First-principles data

[r²SCAN+rVV10 shifted to the HSE06 gap] TcI₂F₂ in Immm: calculated absorption onset energy minus bandgap = 0.35 eV, direct absorption onset at α = 10 μm⁻¹ = 2.73 eV, direct-transition absorption coefficient α(589 nm) = 0.87 per μm, ideal solar cell efficiency for a 0.5 μm thick absorber with direct absorption only = 16.7 %